| Crystal | Space group | System | Functional | Remark | Mean electron effective mass [electron masses] |
|---|---|---|---|---|---|
| monoclinic SrCa<sub>4</sub>CdTe<sub>6</sub> | C2/m | - | HISS+SOC | doubtful | 1.00 |
| orthorhombic Cd<sub>2</sub>AsN<sub>3</sub> | Cmc2<sub>1</sub> | - | r²SCAN | - | 0.13 |
| monoclinic Tl<sub>6</sub>AtBr<sub>5</sub> | C2/m | - | r²SCAN+rVV10 | - | 0.32 |
| triclinic C<sub>16</sub>H<sub>2</sub>Br<sub>2</sub>F<sub>10</sub>N<sub>4</sub> | P-1 | - | r²SCAN+rVV10 | - | 16.00 |
| B2 barium sulfide | - | - | LDA | - | 0.35 |
| triclinic C<sub>4</sub>H<sub>4</sub>Cl<sub>2</sub> | P-1 | at 6 GPa | rVV10 | - | 0.72 |
| tetragonal KLiCdTe<sub>2</sub> | I-4m2 | - | GGA-PBEsol | - | 0.15 |
| monoclinic CsNaZnBr<sub>4</sub> | P2<sub>1</sub>/m | - | r²SCAN+rVV10 | - | 0.38 |
| wollastonite-type calcium metagermanate | - | - | r²SCAN | - | 0.47 |
| Ag4TiS4 | I-42m | - | TASK | - | 1.90 |
| trigonal ordered BeCd<sub>0.5</sub>Zn<sub>0.5</sub>Se<sub>2</sub> | P3m1 | - | HSE | - | 0.19 |
| monoclinic Na<sub>5</sub>AuBr<sub>2</sub>Cl<sub>2</sub> | C2/m | - | r²SCAN | - | 0.62 |
| AuGeTeO6 | C2/c | - | r²SCAN | - | 2.50 |
| SrSiO3 | P212121 | - | r²SCAN | - | 0.45 |
| Ho2SiO5 | P21/c | - | r²SCAN | - | 0.70 |
| tetragonal CmZnSbO | P4/nmm | - | r²SCAN | - | 0.21 |